Computed values

crystal & space group & functional & result \\
\hline
triclinic C$_{12}$H$_{22}$CoN$_{4}$O$_{6}$ & P$\bar{1}$ & r²SCAN+rVV10 & unit cell volume 374.4 Å³; number of formula units Z 1 \\
rhombohedral SnPbSTe & R3m & MACE-MPA-0 (machine-learned potential) & cell volume V (hexagonal axes) 367.0 Å³; number of atoms in the cell 12; volume per atom 30.58 Å³ \\
Pt2Pd2Ni5 & C2/m & EAM (force field) & unit cell volume (18 atoms) 225.3 Å³; volume per atom 12.52 Å³ \\
MgSc6C2O6 & Fm-3m & r²SCANh & unit cell volume (60 atoms) 702.6 Å³ \\
tetragonal TaCo$_{4}$Al$_{5}$ & P4/mmm & SevenNet-0 (machine-learned potential) & unit cell volume (10 atoms) 127.3 Å³; volume per atom 12.73 Å³ \\
trigonal Hf$_{2}$Zr$_{3}$N$_{4}$ & P$\bar{3}$m1 & PET-OMat-S (machine-learned potential) & unit cell volume (Z = 1) 119.4 Å³ \\
orthorhombic La$_{2}$YTaO$_{7}$ & Cmmm & PBE & volume of the conventional unit cell (22 atoms) 329.3 Å³ \\
Al4GaSb3Se3 & Pmm2 & PET-OMat-S (machine-learned potential) & conventional cell volume 321.4 Å³; number of atoms in the cell 11 \\
tetragonal Ga$_{6}$As$_{5}$Sb & P$\bar{4}$m2 & GFN1-xTB (tight binding) & volume of the unit cell (Z = 1) 298.7 Å³ \\
monoclinic YAlNb$_{2}$O$_{8}$ & C2 & vdW-DF-cx & volume of the unit cell 259.9 Å³; number of formula units Z 2 \\
rhombohedral Ta$_{2}$Al$_{4}$C$_{5}$ & R$\bar{3}$m & r2SCAN & unit cell volume (hexagonal axes, 33 atoms) 369.9 Å³ \\
tetragonal AgAuRe$_{2}$O$_{8}$ & I$\bar{4}$ & MACE-MPA-0 (machine-learned potential) & cell volume V (24 atoms) 384.4 Å³; volume per atom 16.02 Å³ \\
monoclinic InGaSnO$_{5}$ & P2/m & r2SCAN & cell volume 410.2 Å³; number of atoms in the cell 32 \\
Y2Si3Al3 & Pmmm & PBEsol & unit cell volume (8 atoms) 143.6 Å³ \\
tetragonal SrTaRu$_{2}$Si$_{2}$ & P4mm & MACE-MPA-0 (machine-learned potential) & unit-cell volume 118.7 Å³; number of formula units Z 1 \\
Ti2NiZn & P4/mmm & PBE & conventional cell volume (Z = 1) 58.42 Å³; volume per atom 14.60 Å³ \\